Q: What does HSE06 + SOC give for holes in Cu2ZrSeS2 in C2/m?
A: The thermopower at room temperature for a doping level of 1e+18 cm⁻³ is 438 μV K⁻¹, the thermopower at room temperature for a doping level of 1e+19 cm⁻³ is 245 μV K⁻¹, the thermopower at room temperature for a doping level of 1e+20 cm⁻³ is 98 μV K⁻¹ and the thermopower at room temperature for a doping level of 1e+21 cm⁻³ is 53 μV K⁻¹.

Q: What does DFT-r2SCAN give for orthorhombic Ta13Cr3 in Amm2, No. 38?
A: The mean atomic volume is 17.2 Å3/atom.

Q: What does r²SCAN+U shifted to the HSE06 gap give for trigonal NiTiWO6 in P-31c, No. 163?
A: The long-wavelength limit of the optical refractive index n∞ is 2.34, the high-frequency relative permittivity is 5.48, the n at 589 nm is 2.44, the static electronic birefringence is 0.190, the birefringence at 589 nm is 0.211 and the V-number is 17.

Q: What does DFT-r2SCAN give for the (011) surface of KPr(SO4)2 in P-1 (ending in K over O, from the bulk band edges) (remark: 4f levels left out)?
A: The surface electron affinity χ is 0.17 eV.

Task: estimate the DFT-r2SCAN result for cubic TiS2 in Fd-3m.
Answer: average partial charge on titanium by Bader partitioning 1.87 e and average partial charge on sulfur by Bader partitioning -0.93 e

Q: What does DFT-r2SCAN give for the (102) surface plane of tetragonal CoPdP in P4/nmm, No. 129 (no spin)?
A: The vacuum work function is 4.87 eV.

Q: What does r²SCAN+rVV10 give for Pd3AuTe8 in C2/m?
A: The bandwidth of hyperbolic dispersion is 0.00 eV and the average interband ε₂ between 800 and 2500 nm is 59.

Task: estimate the DFT-r2SCAN result for orthorhombic La2MnRh2 in Immm, No. 71.
Answer: B0 83 GPa

Q: What does DFT-r2SCAN give for Ta substituting for Hf (3-fold site) in Hf4BiAsP2 in P-6m2 (1 in 16)?
A: The lattice parameter along the a axis is 3.764 Å, the cell length c is 12.93 Å, the average distance from the dopant site to its 3 nearest neighbors is 2.479 Å and the relative change in volume per atom is -0.629 %.

Q: What does r²SCAN+rVV10 shifted to the HSE06 gap give for C6H15BaO13P3 in P-1?
A: The direct absorption onset at α = 1 μm⁻¹ is 5.24 eV, the calculated blueshift of the absorption onset from the bandgap is 0.45 eV, the direct absorption onset at α = 10 μm⁻¹ is 5.33 eV, the 589 nm absorption coefficient due to k-conserving transitions is 0.00 per μm and the limiting efficiency of a 0.5-micrometre-thick solar cell based on the direct absorption spectrum is 0.0 %.

Task: estimate the DFT-r2SCAN result for BaCaSn2 in Cmcm.
Answer: average partial charge on barium by Bader partitioning 1.15 e, average partial charge on calcium by Bader partitioning 1.35 e and average partial charge on tin by Bader partitioning -1.25 e

Q: What does DFT-r2SCAN give for rhombohedral BaSrHf2O6 in R3, No. 146 (at 2.5 GPa)?
A: The frequency of the lowest Γ-point optical mode (negative values denote imaginary frequencies) is 108.5 cm⁻¹, the direction-averaged optical dielectric constant is 3.758, the directionally averaged long-wavelength refractive index is 1.939 and the ne − no is -0.078.